Simulation summary

| Compound | Space group | Method | Remark | Magnetic moment [μB per formula unit] |
|---|---|---|---|---|
| Rb2MnFeC6N6 | Fm-3m | AM05 | another spin order may be lower | 1.00 |
| trigonal Fe2 In1 Ir1 O6 | No. 164 | r2SCAN | - | 0.00 |
| orthorhombic Co1 Ni1 Pd4 Sn2 | No. 47 | MS1 | another spin order may be lower | 1.66 |
| Ti2VAl3 | Cmmm | r2SCAN | - | 0.00 |
| hexagonal Ga1 Sc3 | No. 194 | r2SCAN | - | 1.8 |
| rhombohedral As1 I2 Th2 | No. 166 | LDA | - | 0.00 |
| tetragonal Al4 Co1 Cu3 | No. 123 | LDA | - | 0.00 |
| orthorhombic Co1 Cs1 H3 K1 | No. 63 | r2SCAN | - | 0.00 |
| tetragonal Br2 F4 Ir1 Rb2 | No. 139 | r2SCAN | - | 1.00 |
| monoclinic Al2 S4 Zn1 | No. 4 | r2SCAN | - | 0.00 |
| orthorhombic O5 Sb1 U1 | No. 51 | PBE | - | 0.00 |
| cubic Cr3 Ge1 | No. 225 | WC | doubtful; another spin order may be lower | 1.89 |
| K5Sb3 | Cmcm | r²SCAN+rVV10 | - | 0.00 |
| orthorhombic F7 In1 Li2 Ni1 | No. 74 | PBE+U | - | 0.00 |
| MnFePt | Imm2 | optB88-vdW | not the ground state | 5.70 |
| LiCa2Ge2 | C2/m | r2SCAN | - | 0.00 |
| NbCo5O8 | R-3m | r2SCAN | - | 2.04 |
| monoclinic Mn1 Se5 V1 | No. 11 | rVV10 | another spin order may be lower | 3.94 |
| monoclinic Br6 Ga1 K2 Pu1 | No. 14 | r²SCAN+U | - | 5.0 |
| ScC | Immm | PBEsol | - | 0.00 |
| FePt2In | P4/mmm | LDA (VWN) | not the ground state | 3.29 |
| orthorhombic Ag2SO4 | No. 70 | r2SCAN | - | 0.00 |
| triclinic Hg1 K1 | No. 2 | r2SCAN | - | 0.00 |
| MnZnCl2 | C2/m | HISS | - | 0.00 |